r2SCAN+rVV10, against HSE06's band edges predicts that H at an interstitial site (H_i) in orthorhombic AgSbSe (Pnma) has a defect's deepest level, from the nearer band edge of 0.29 eV, a defect's donor level, below the conduction-band bottom of 0.29 eV, a defect's acceptor level, above the valence-band top of 0.32 eV and a formation energy of interstitial H⁺ at the valence-band top of 1.43 eV.